Calculated properties

| formula | space group | case | theory | remark | result |
|---|---|---|---|---|---|
| K2SnF6 | Fm-3m | - | HSE06@PBE | - | theoretical bandgap 7.93 eV |
| LiCuAl$_{2}$Se$_{4}$ | No. 82 | - | PBEsol | - | lowest ω$_{opt}$(Γ) (< 0 if imaginary) 64.38 cm⁻¹ |
| Ba$_{2}$Mg$_{4}$InGa$_{3}$ | No. 115 | - | r2SCAN | - | principal EFG component V$_{zz}$ at the Ba site 3.39 ×10²¹ V/m²; asymmetry parameter of the electric field gradient at Ba 0.20; abs(C$_{Q}$) for Ba 19.3 MHz; maximum barium nuclear quadrupole resonance (NQR) frequency 9.74 MHz; principal EFG component V$_{zz}$ at the In site -13.5 ×10²¹ V/m²; asymmetry parameter of the electric field gradient at In 0.00 |
| Bi$_{2}$SbTe$_{3}$ | No. 164 | - | r²SCAN+rVV10 | - | crystallographic density D$_{x}$ 7.44 g cm⁻³; decomposition energy ΔE$_{d}$ (compound minus competing phases) 8 meV atom⁻¹; E$_{coh}$ 2.76 eV per atom; total DOS at the Fermi energy 0.02 per eV per atom |
| MgLu$_{2}$GeO$_{6}$ | No. 146 | (0001) biaxial strain, ε = +1.2% | r2SCAN | without LO-TO splitting | top zone-centre optical mode 673 cm⁻¹ |
| Ta$_{2}$NbSi$_{2}$ | No. 127 | - | r2SCAN | - | G-modulus 127 GPa; Young's modulus 318 GPa; Poisson's ratio ν 0.26; crystallographic density D$_{x}$ 10.8 g cm⁻³; inverse volume compressibility 216 GPa; Ranganathan–Ostoja-Starzewski anisotropy index 0.13 |
| LiTl$_{4}$F$_{5}$ | No. 87 | - | r2SCAN | - | ΔE$_{hull}$ 11 meV atom⁻¹; E$_{coh}$ 3.56 eV per atom; crystallographic density D$_{x}$ 8.38 g cm⁻³; formation energy per atom including spin-orbit coupling -2.060 eV per atom |
| Ho$_{4}$Po$_{3}$S$_{4}$ | No. 12 | - | r²SCAN+rVV10 | - | ⟨q$_{Bader}$⟩(Ho) 1.89 e; ⟨q$_{Bader}$⟩(Po) -0.77 e; ⟨q$_{Bader}$⟩(S) -1.31 e |